Crystal, Symmetry, System, Theory, Result
Ge1 Mn1 O4, "Cmmm, No. 65", temperature: 300, r²SCAN, "τ_4ph⁻¹/τ_tot⁻¹ for heat-carrying modes (r2SCAN-BTE, T = 300 K) 3.4 %; MFP below which phonons contribute 50% of κ_lat at room temperature (r²SCAN, BTE) 71.8 nm; increase in κL from natural abundance to isotopically pure at room temperature in r2SCAN 3.4 %"
As1 Cu1 Ge1 Te1, "Pca21, No. 29", temperature: 300, r²SCAN, "τ_4ph⁻¹/τ_tot⁻¹ for heat-carrying modes (r2SCAN-BTE, T = 300 K) 11.2 %; MFP below which phonons contribute 50% of κ_lat at room temperature (r²SCAN, BTE) 107.6 nm"